Simulation summary

compound  space group  method  remark  result
Cs₂InCrBr₆  Fm-3m  DFT (LDA)  not the ground state  unit-cell volume (40 atoms) 1254 Å³; volume per atom 31.35 Å³
LaLi5  F-43m  SevenNet-0 (machine-learned potential)  -  unit-cell volume (24 atoms) 583.3 Å³